Simulation summary

MgTiO3 (space group P-1), (100) surface, 20.1 Å film by r²SCAN → surface IP 5.81 eV
rhombohedral GeHfO3(11-20) slab (space group R3m, #160), 11.5 Å slab by WC → surface IP 5.56 eV
triclinic silver(I) dichromate(010) slab (space group P-1, #2), top layer half a layer of O, then O, from the bulk band edges by r²SCAN → surface IP 7.04 eV
Mo2O3 (space group Ia-3), (111) surface by r2SCAN+U → surface IP 4.40 eV